DFT results

r2SCAN shifted to the HSE06 gap gives orthorhombic IrInS in Pmn2₁ a refractive index at long wavelengths of 3.94, an electronic permittivity of 15.6, a refractive index at 589 nm of 4.54, a birefringence at long wavelengths of 0.232, a birefringence at 589 nm of 0.835 and an onset of direct absorption at 1 per μm of 1.23 eV.
r2SCAN shifted to the HSE06 gap predicts that triclinic CuYSe₂ in P1 has a refractive index at long wavelengths of 2.72, an electronic permittivity of 7.39, a refractive index at 589 nm of 3.12, a birefringence at long wavelengths of 0.131, a birefringence at 589 nm of 0.152 and an onset of direct absorption at 1 per μm of 2.18 eV.
As measured, PbSe (Fm-3m) has a refractive index of 4.74 (at 10420 nm). As measured, PbSe (rocksalt, Fm-3m) has an electronic permittivity of 23 (300 K). r2SCAN shifted to the HSE06 gap + spin-orbit coupling gives PbSe in P63/mmc a refractive index at long wavelengths of 3.51, an electronic permittivity of 12.4, a refractive index at 589 nm of 4.22, a birefringence at long wavelengths of 0.876, a birefringence at 589 nm of 1.697 and an onset of direct absorption at 1 per μm of 0.87 eV.
r2SCAN+rVV10 shifted to the HSE06 gap gives monoclinic TiBr₄ in P2₁/c a refractive index at long wavelengths of 1.98, an electronic permittivity of 3.93, a refractive index at 589 nm of 2.08, a birefringence at long wavelengths of 0.001, a birefringence at 589 nm of 0.001 and a Abbe number of 12.
r2SCAN+U shifted to the HSE06 gap gives orthorhombic SrV₂O₉P₂ in Pnma a refractive index at long wavelengths of 1.77, an electronic permittivity of 3.15, a refractive index at 589 nm of 1.81, a birefringence at long wavelengths of 0.025, a birefringence at 589 nm of 0.023 and an onset of direct absorption at 1 per μm of 3.27 eV.
r2SCAN shifted to the HSE06 gap predicts that monoclinic Zr₂PdAgF₁₁ in C2/m has a refractive index at long wavelengths of 1.56, an electronic permittivity of 2.42, a refractive index at 589 nm of 1.58, a birefringence at long wavelengths of 0.060, a birefringence at 589 nm of 0.080 and a Abbe number of 28.
r2SCAN shifted to the HSE06 gap predicts that rhombohedral Sr₃IO₆ in R3̄ has a refractive index at long wavelengths of 1.95, an electronic permittivity of 3.81, a refractive index at 589 nm of 2.06, a birefringence at long wavelengths of 0.046, a birefringence at 589 nm of 0.079 and an onset of direct absorption at 1 per μm of 2.41 eV.
r2SCAN shifted to the HSE06 gap predicts that monoclinic ScTl₂F₅ in C2/c has a refractive index at long wavelengths of 1.77, an electronic permittivity of 3.13, a refractive index at 589 nm of 1.81, a birefringence at long wavelengths of 0.042, a birefringence at 589 nm of 0.047 and a Abbe number of 30.